Calculated properties

At the r2SCAN+rVV10 level, the (010) surface of CaYGaGeO6 in Pc shows a valence band maximum below the vacuum level of 6.67 eV.
At the rVV10 level, a two-dimensional crystal of Hf4 S1 Se6 Te1 in Cm (2-layer slab) shows a valence band maximum below the vacuum level of 5.31 eV.